Simulation summary

Task: estimate the DFT-PBEsol result for BaSrNb4O12 (space group P2/m) (-2.4% biaxial strain in the (100) plane) (remark: doubtful).
Answer: hole eff. mass (directional harmonic avg.) 1.777 m0

Task: estimate the DFT-r2SCAN result for AlLaO8Ta2 (space group I-4, No. 82).
Answer: hole eff. mass (directional harmonic avg.) 1.591 m0

Q: What does DFT-r2SCAN give for Au2SnSSe2 (space group Cmc21)?
A: The hole eff. mass (directional harmonic avg.) is 0.937 m0.

Q: What does r2SCAN+D3(BJ) give for C12H4Cl4S4 (space group P21/c) (at 4 GPa) (remark: doubtful)?
A: The hole eff. mass (directional harmonic avg.) is 4.454 m0.

Q: What does GLLB-SC give for SSeW (space group P-6m2, No. 187) ((0001) biaxial strain, ε = -1%) (remark: doubtful)?
A: The hole eff. mass (directional harmonic avg.) is 0.666 m0.

Task: estimate the SCAN result for AsBi3Mg2 (space group C2, No. 5) (remark: doubtful: the gap is so narrow that the bands may be inverted).
Answer: hole eff. mass (directional harmonic avg.) 0.120 m0

Q: What does DFT-r2SCAN give for Al3Ga5Sb8 (space group R3m, No. 160)?
A: The hole eff. mass (directional harmonic avg.) is 0.110 m0.

Task: estimate the DFT-r2SCAN result for AlNaSe2 (space group R3m, No. 160).
Answer: hole eff. mass (directional harmonic avg.) 0.578 m0

Task: estimate the PBEsol+D3 result for Ag2BeS4Si (space group I-42m, No. 121).
Answer: hole eff. mass (directional harmonic avg.) 1.145 m0

Q: What does MS0 give for Al3Bi2GaSb2 (space group Fmm2, No. 42)?
A: The hole eff. mass (directional harmonic avg.) is 0.079 m0 and the ΔH_mix relative to Ga2SbBi (P-4m2) and Al2SbBi (P-4m2) is 5.492 meV atom⁻¹.

Task: estimate the WC result for Ca2LaNbO6 (space group I4/m, No. 87) (remark: doubtful).
Answer: hole eff. mass (directional harmonic avg.) 1.637 m0

Q: What does DFT-PBEsol give for Cd3Hg2S5 (space group Imm2, No. 44) (remark: doubtful: the gap is so narrow that the bands may be inverted)?
A: The hole eff. mass (directional harmonic avg.) is 0.124 m0.

Q: What does DFT-PBEsol give for Pb4SSe4Sr (space group Immm, No. 71) ((100) biaxial strain, ε = -1%) (remark: doubtful)?
A: The hole eff. mass (directional harmonic avg.) is 0.155 m0.

Q: What does DFT-r2SCAN give for BaCl6Si (space group Fm-3m, No. 225) (remark: doubtful)?
A: The hole eff. mass (directional harmonic avg.) is 3.026 m0.

Q: What does DFT-r2SCAN give for MgSSe4Zn4 (space group R3m, No. 160) ((10-10) biaxial strain, ε = -0.75%)?
A: The hole eff. mass (directional harmonic avg.) is 0.402 m0, the E_strain is 0.983 meV atom⁻¹ and the average in-plane stress (tensile positive) is -0.885 GPa.

Task: estimate the DFT-PBEsol result for CsGeSbI6 (space group P312) (remark: doubtful).
Answer: hole eff. mass (directional harmonic avg.) 3.459 m0

Task: estimate the DFT-PBEsol result for Ba3ZrTi2O9 (space group Pmm2) (+3% biaxial strain in the (010) plane, other dimensions held) (remark: doubtful).
Answer: hole eff. mass (directional harmonic avg.) 1.382 m0

Q: What does N12 give for BaSb2O6 (space group C2/c)?
A: The hole eff. mass (directional harmonic avg.) is 2.248 m0.

Task: estimate the DFT-PBEsol result for Br4MnRb2 (space group Fmmm, No. 69) (uniaxial strain ∥ [001]: +2%).
Answer: hole eff. mass (directional harmonic avg.) 1.421 m0, maximum spin magnetic moment on a single atom 4.179 Bohr magnetons, E_strain 1.029 meV atom⁻¹ and uniaxial stress (tension positive) 0.535 GPa

Task: estimate the MS2 result for K3SbSe3 (space group R3m).
Answer: hole eff. mass (directional harmonic avg.) 1.117 m0

Task: estimate the DFT (LDA) result for BrFeN3O3 (space group P63mc, No. 186) (pressurized to 2 GPa) (remark: doubtful).
Answer: hole eff. mass (directional harmonic avg.) 2.212 m0

Task: estimate the DFT-r2SCAN result for F6MgSrZn (space group P312, No. 149) (remark: doubtful).
Answer: hole eff. mass (directional harmonic avg.) 5.129 m0

Task: estimate the DFT-PBEsol result for BaSr2Ti3O9 (space group P-3m1) (+2.4% biaxial strain in the (0001) plane).
Answer: hole eff. mass (directional harmonic avg.) 1.202 m0, E_strain 15.23 meV atom⁻¹ and average in-plane stress (tensile positive) 8.438 GPa

Q: What does DFT-PBEsol give for Li5PS (space group P4/mmm, No. 123)?
A: The hole eff. mass (directional harmonic avg.) is 0.432 m0, the polycrystalline shear modulus in the Voigt-Reuss-Hill approximation is 38.77 GPa, the Hill-averaged Young's modulus is 89.84 GPa, the elastic modulus C11 is 108.9 GPa and the elastic modulus C12 is -1.12 GPa.

Q: What does DFT-PBEsol give for BaCa4O5 (space group C2/m) (remark: doubtful)?
A: The hole eff. mass (directional harmonic avg.) is 1.007 m0.

Task: estimate the AM05 result for O4Rb2U (space group Cmmm, No. 65).
Answer: hole eff. mass (directional harmonic avg.) 3.188 m0

Task: estimate the r2SCAN+D3(BJ)-ATM result for ClO6PtRb (space group P312, No. 149) (remark: doubtful).
Answer: hole eff. mass (directional harmonic avg.) 6.522 m0

Q: What does GFN1-xTB (tight binding) give for O8SnTi3 (space group P2, No. 3) (uniaxial strain ∥ [100]: -0.75%)?
A: The hole eff. mass (directional harmonic avg.) is 1.155 m0, the E_strain is 0.301 meV atom⁻¹ and the uniaxial stress (tension positive) is -1.461 GPa.

Task: estimate the optB88-vdW result for GaScB2N4 (space group I-4m2) (remark: doubtful: the gap is so narrow that the bands may be inverted).
Answer: hole eff. mass (directional harmonic avg.) 0.592 m0

Task: estimate the DFT-r2SCAN result for La5Mo2O12Y (space group P1, No. 1) (remark: not the ground state; doubtful).
Answer: hole eff. mass (directional harmonic avg.) 4.092 m0

Task: estimate the DFT (LDA) result for Pb2ZrTiO6 (space group Pmm2) (+1.5% biaxial strain in the (001) plane) (remark: doubtful).
Answer: hole eff. mass (directional harmonic avg.) 0.537 m0

Q: What does HSE06+D3(BJ) give for a sheet of GeSbTe (space group Pnna) (2 layers) (remark: doubtful)?
A: The hole eff. mass (directional harmonic avg.) is 0.693 m0.